We ran DFT-PBEsol on GaInAl2As2Sb2 (#25) and found that its cell volume V (8 atoms) is 216.9 Å³.
We ran r2SCAN+rVV10 on V3CAs (#63) and found that its unit cell volume (Z = 4) is 237.8 Å³.
When SnZn3Y2 (#25) is calculated with DFT-r2SCAN, the conventional cell volume (Z = 1) is 128.1 Å³ and the volume per atom is 21.35 Å³.
When GaIn3Se4 (#221) is calculated with DFT-HSE06, the unit cell volume is 193.4 Å³ and the number of formula units Z is 1.
When Pd4PtFe3 (#123) is calculated with MACE-MPA-0 (machine-learned potential), the cell volume V (Z = 1) is 115.9 Å³ and the volume per atom is 14.49 Å³.
We ran r2SCAN+rVV10 on Ga4TeSe3 (#186) and found that its cell volume is 415.2 Å³ and its number of atoms in the cell is 16.
We ran LAK on C15 Co2Nb (#227) and found that its cell volume V (24 atoms) is 338.4 Å³.
When Zn3Hf (#221) is calculated with DFT-PBEsol, the unit cell volume (Z = 1) is 62.81 Å³ and the volume per atom is 15.70 Å³.
When calcium metaphosphate (#15) is calculated with DFT-r2SCAN, the volume of the conventional unit cell is 485.6 Å³, the number of formula units Z is 4 and the volume per atom is 13.49 Å³.
When Ti2Nb4CN5 (P3m1) is calculated with DFT-r2SCAN, the volume of the conventional unit cell is 127.7 Å³ and the number of atoms in the cell is 12.
When RuNb2Ti2 (#166) is calculated with MS0, the unit-cell volume (hexagonal axes) is 244.7 Å³ and the number of atoms in the cell is 15.
When RuPt7 (Fm-3m) is calculated with revTPSS, the volume of the conventional unit cell (32 atoms) is 473.9 Å³.
We ran r2SCAN+SOC on ZnAgCu (I4mm) and found that its unit cell volume is 84.56 Å³ and its number of formula units Z is 2.
When AgNi2S4 (#10) is calculated with MACE-MPA-0 (machine-learned potential), the unit cell volume is 245.5 Å³ and the number of formula units Z is 2.
When BiYO4 (#57) is calculated with HSE06+D3, the unit cell volume is 302.9 Å³ and the number of formula units Z is 4.
We ran PET-OMATPES (a learned potential that was trained on r2SCAN), at its own relaxed structure and not DFT's on CdCl2 (R-3m) and found that its conventional cell volume (hexagonal axes) is 234.8 Å³ and its number of formula units Z is 3.
We ran PBE+D3(BJ) on MoWTa2S8 (#25) and found that its unit cell volume (12 atoms) is 216.9 Å³.
When InBPSb (#17) is calculated with DFT-r2SCAN, the unit cell volume is 171.0 Å³ and the number of formula units Z is 2.
We ran DFT-PBEsol on CoMnSi (#62) and found that its cell volume V (Z = 4) is 137.0 Å³ and its volume per atom is 11.42 Å³.
When B17PN18 (#156) is calculated with HSE06+D3, the unit cell volume is 360.0 Å³, the number of atoms in the cell is 36 and the volume per atom is 10.00 Å³.
We ran r2SCAN+rVV10 on AgGeSb2 (#6) and found that its volume of the conventional unit cell is 2049 Å³ and its number of formula units Z is 20.
When antimony telluride (#166) is calculated with rev-vdW-DF2, the unit-cell volume (hexagonal axes) is 507.9 Å³, the number of formula units Z is 3 and the volume per atom is 33.86 Å³.
When C2H6N10O2 (#2) is calculated with PBEsol+D3, the unit-cell volume (Z = 1) is 166.0 Å³.
When RhY2Si2 (#12) is calculated with DFT-r2SCAN, the cell volume V (Z = 4) is 392.6 Å³ and the volume per atom is 19.63 Å³.